DFT (r2SCAN) run on anti-CdI2-type Ta2C finished: cell volume V (Z = 1) = 41.40 Å³
PBE+D3(BJ) run on TiPtSe4 (space group P2/m) finished: unit cell volume = 124.3 Å³, number of atoms in the cell = 6
rMS-RPBEl run on CsAsO2 (space group P3121) finished: unit cell volume (Z = 3) = 325.5 Å³
DFT (r2SCAN) run on Na2MgNb4O8 (space group No. 10) finished: cell volume = 164.8 Å³, number of formula units Z = 1, volume per atom = 10.99 Å³